DFT results

| Crystal | Space group | Case | Theory | Remark | Result |
|---|---|---|---|---|---|
| tetragonal Mn5GeB2 | I4/mcm | - | r²SCAN | - | net magnetic moment μ 1.33 Bohr magnetons per atom |
| hexagonal PdCd2Ga | P63/mmc | - | r²SCAN | - | unscreened plasma energy of the conduction electrons 6.39 eV; minimum unscreened ħω_p over polarizations 3.93 eV; lowest plasmon energy 11.56 eV; negative of the ratio of the real to the imaginary part of the permittivity at 633 nm 0.14; solar absorptance α_s (opaque) 34 %; luminous transmittance of a 10 nm thick film 17 % |
| tetragonal CuInSnSe4 | I-4 | - | r²SCAN+rVV10 shifted to the HSE06 gap | - | n(E ⊥ c) at 589 nm 3.31; n (E ∥ c, λ = 589 nm) 3.52 |
| trigonal Ba3MgPt2O9 | P-3m1 | - | r²SCAN | - | shear modulus 74.6 GPa; modulus of elasticity 191 GPa; Poisson's ratio σ 0.28; ρ 8.09 g/cm³; bulk modulus B 143 GPa; elastic anisotropy (universal index) 0.13 |
| film of NiSi2(111) on Hf(0001) | - | - | r²SCAN+rVV10 | - | work of interfacial separation 3.81 J/m^2; shortest nearest-neighbour distance across the interface 2.55 angstrom; contact potential difference Φ(NiSi2) − Φ(Hf) -0.16 eV |
| hexagonal MoTe2 | P-6m2 | electrons as charge carriers | r²SCAN + spin-orbit coupling | The undoped crystal's own electrons and holes change the coefficient by 10 μV/K or more up to 10¹⁹ per cm³ at 900 K, and the second set's often at heavier doping and lower temperature too. Those values hang on the gap, and on giving electrons and holes the same relaxation time. r2SCAN usually makes a gap too narrow. HSE06 gives these bands a gap of 1.17 eV | Seebeck coefficient at 300 K and a carrier concentration of 1e+18 cm⁻³ -598 μV/K; Seebeck coefficient at 300 K and a carrier concentration of 1e+19 cm⁻³ -401 μV/K; Seebeck coefficient at 300 K and a carrier concentration of 1e+20 cm⁻³ -214 μV/K; Seebeck coefficient at 300 K and a carrier concentration of 1e+21 cm⁻³ -79 μV/K |
| cubic Fe2HfSb | Fm-3m | - | r²SCAN | - | average volume per atom 15.1 Å³/atom |
| tetragonal Sr2Cu3AlGe4 | P-4m2 | - | r²SCAN | - | strontium 4d density of states at the Fermi energy per eV per strontium atom 0.23; copper 3d density of states at the Fermi energy per eV per copper atom 0.14; aluminum 3p density of states at the Fermi energy per eV per aluminum atom 0.077; germanium 4s density of states at the Fermi energy per eV per germanium atom 0.030; germanium 4p density of states at the Fermi energy per eV per germanium atom 0.42 |
| cubic Ba4Bi3 (110) | I-43d | - | r²SCAN+rVV10 | - | surface energy γ 0.56 J/m^2 |
| tetragonal LaMnAlGe2 | I-4m2 | - | r²SCAN | - | net magnetic moment μ 0.00 Bohr magnetons per atom |
| tetragonal Hf5Mn4Co | P4/mmm | - | r²SCAN | - | density of states at the Fermi level 0.79 per eV per atom |
| trigonal CdAlIO6 | P-31c | temperature: 600 K | r²SCAN | - | third-order force as a percentage of the second-order force for classical thermal displacements 17; four-phonon share of heat-carrying phonon scattering in per cent 10; coherences' conductivity κ_C as a percentage of total lattice thermal conductivity 10 |